Q: What does r²SCAN+U give for monoclinic RbCuPuCl$_{5}$ (rubidium copper plutonium chloride) [#15]?
A: The plutonium 5f band centre (filled states only, valence band top at zero) is -1.33 eV, the 3p orbital population per Cl atom (occupied states) is 5.5 and the chlorine 3p band centre (filled states only, valence band top at zero) is -3.78 eV.

Task: estimate the r²SCAN+U+rVV10 result for KMnBrCl2 [P4/mmm].
Answer: electric field gradient V$_{zz}$ at K 0.37 ×10²¹ V/m², (V$_{xx}$ − V$_{yy}$)/V$_{zz}$ at the K site 0.00, magnitude of the K quadrupole coupling constant 0.535 MHz, highest NQR transition frequency for K 0.268 MHz, electric field gradient V$_{zz}$ at Mn 1.73 ×10²¹ V/m² and (V$_{xx}$ − V$_{yy}$)/V$_{zz}$ at the Mn site 0.00

Q: What does r²SCAN+U+rVV10 give for monoclinic (NH$_{4}$)$_{2}$Fe$_{3}$(P$_{2}$O$_{7}$)$_{2}$·2H$_{2}$O [#14]?
A: The Néel point is 9.6 K, the molecular-field ordering temperature is 23 K, the paramagnetic Curie–Weiss temperature is 11 K, the bandwidth of spin-wave excitations is 5.4 meV, the maximum spin-wave velocity is 0.54 km/s and the velocity of the slowest spin waves is 0.10 km/s.

Q: What does EAM (force field) give for cubic Pd$_{7}$Pb intermetallic [#225]?
A: The volume is 16.4 Å³ per atom.

Task: estimate the r²SCAN+rVV10 result for tetragonal ZnMnGa$_{4}$Se$_{8}$ (zinc manganese gallium selenide) [#81] (calculated at 300 K).
Answer: median mean free path of heat carriers 100 nm, median phonon group velocity (heat-carrying modes) 2.1 km/s and median τ$_{ph}$ (heat carriers) 43 ps

Q: What does r²SCAN give for rhombohedral Cs$_{2}$Cu$_{3}$ZrF$_{12}$ (cesium copper zirconium fluoride) [#166]?
A: The total magnetic moment per atom is 0.06 Bohr magnetons per atom.

Task: estimate the r²SCAN+rVV10 result for trigonal AsP [#156].
Answer: strain ε of the layer when freed from the bulk -0.5 %, repeat distance per layer in the bulk 4.57 Å and d$_{min}$ (interlayer, atom to atom) 3.83 Å

Q: What does mBEEF give for cubic ScTiMn$_{4}$ intermetallic [#216] (under biaxial strain of -3% in the (111) plane) (remark: doubtful)?
A: The total magnetic moment per atom is 0.49 Bohr magnetons per atom.